{"formula": "δ-PbCsI3", "sg": "Pnma", "xc": "r²SCAN+rVV10", "hole mass (along c) [m_e]": 1.2, "hole mass (along b) [m_e]": 1.6, "hole mass (along a) [m_e]": 1.7}
{"formula": "GeSbCl", "sg": "P2/m", "xc": "r²SCAN+rVV10", "hole mass (along b) [m_e]": 0.15, "hole mass (at 6° from a) [m_e]": 0.56, "hole mass (at 6° from the normal to the ab plane) [m_e]": 1.6}
{"formula": "NbRbF6", "sg": "R-3", "xc": "r2SCAN meta-GGA", "hole mass (in the ab plane) [m_e]": 22, "hole mass (along c) [m_e]": 38}
{"formula": "CdErCsSe3", "sg": "Cmcm", "xc": "r²SCAN+rVV10", "hole mass (along a) [m_e]": 0.33, "hole mass (along c) [m_e]": 1.4, "hole mass (along b) [m_e]": 4.1}
{"formula": "ErPbCsCl6", "sg": "P312", "xc": "r²SCAN+rVV10", "hole mass (in the ab plane) [m_e]": 7.2, "hole mass (along c) [m_e]": 24}
{"formula": "EuRbCl3", "sg": "R3c", "xc": "r²SCAN+rVV10", "hole mass (in the ab plane) [m_e]": 33, "hole mass (along c) [m_e]": 31}
{"formula": "BiSe2", "sg": "P1", "xc": "r²SCAN+rVV10", "hole mass (at 3° from b) [m_e]": 0.47, "hole mass (at 7° from the normal to the bc plane) [m_e]": 1.1, "hole mass (at 8° from the normal to the ab plane) [m_e]": 1.2}
{"formula": "gamma-WO3", "xc": "r2SCAN meta-GGA", "hole mass (along b) [m_e]": 1.6, "hole mass (along a) [m_e]": 2.8, "hole mass (normal to the ab plane) [m_e]": 29}
{"formula": "C9H6F3NOS", "sg": "P21", "xc": "r²SCAN+rVV10", "hole mass (along b) [m_e]": 1.6, "hole mass (along a) [m_e]": 3.7}
{"formula": "TiFeSbO6", "sg": "P-31c", "xc": "r²SCAN+U", "hole mass (in the ab plane) [m_e]": 4.4, "hole mass (along c) [m_e]": 1.1}
{"formula": "GdHI2", "sg": "P63/mmc", "xc": "r²SCAN+rVV10", "hole mass (in the ab plane) [m_e]": 1.4, "hole mass (along c) [m_e]": 0.91}
{"formula": "WAcO4F", "sg": "C2/m", "xc": "r2SCAN meta-GGA", "hole mass (at 20° from the normal to the ab plane) [m_e]": 12, "hole mass (at 9° from [10−1]) [m_e]": 18}
{"formula": "CsGdTeS", "sg": "P-6m2", "xc": "r²SCAN+rVV10", "hole mass (in the ab plane) [m_e]": 0.61}
{"formula": "orthorhombic GaLiSe2", "xc": "r2SCAN meta-GGA", "hole mass (along a) [m_e]": 0.46, "hole mass (along b) [m_e]": 1.6, "hole mass (along c) [m_e]": 2.1}
{"formula": "HfNa2GeTe4", "sg": "P2/m", "xc": "r²SCAN+rVV10", "hole mass (along a) [m_e]": 0.14, "hole mass (along b) [m_e]": 0.57, "hole mass (normal to the ab plane) [m_e]": 1.2}
{"formula": "Co3Zn2O8", "sg": "P63mc", "xc": "r²SCAN+U", "hole mass (in the ab plane) [m_e]": 8.1, "hole mass (along c) [m_e]": 15}
{"formula": "W2LaTlO8", "sg": "C2/m", "xc": "r2SCAN meta-GGA", "hole mass (at 11° from [10−1]) [m_e]": 0.92, "hole mass (at 10° from [101]) [m_e]": 2.0}
{"formula": "NpCa2Rb3O6", "sg": "C2/m", "xc": "r2SCAN meta-GGA", "hole mass (at 10° from [101]) [m_e]": 14, "hole mass (at 4° from [10−1]) [m_e]": 21}
{"formula": "ThLi2Rb2Se4", "sg": "C2/m", "xc": "r²SCAN+rVV10", "hole mass (along a) [m_e]": 1.4, "hole mass (along b) [m_e]": 2.5, "hole mass (normal to the ab plane) [m_e]": 29}
{"formula": "C7H13N5", "sg": "P-1", "xc": "r²SCAN+rVV10", "hole mass (at 9° from c) [m_e]": 3.2, "hole mass (at 10° from the normal to the bc plane) [m_e]": 7.5}
{"formula": "C8H10N2O2", "sg": "P21", "xc": "r²SCAN+rVV10", "hole mass (along b) [m_e]": 3.4, "hole mass (along a) [m_e]": 5.2}
{"formula": "C14H14N2O4S", "sg": "P-1", "xc": "r²SCAN+rVV10", "hole mass (at 5° from a) [m_e]": 2.3, "hole mass (at 20° from c) [m_e]": 9.8, "hole mass (at 16° from the normal to the ac plane) [m_e]": 17}
{"formula": "C7H2Cl3N", "sg": "P21/c", "xc": "r²SCAN+rVV10", "hole mass (at 4° from a) [m_e]": 1.1, "hole mass (at 4° from the normal to the ab plane) [m_e]": 13}
{"formula": "C7H6S4", "sg": "P21/c", "xc": "r²SCAN+rVV10", "hole mass (along b) [m_e]": 2.8, "hole mass (at 4° from the normal to the bc plane) [m_e]": 4.0, "hole mass (at 4° from c) [m_e]": 8.7}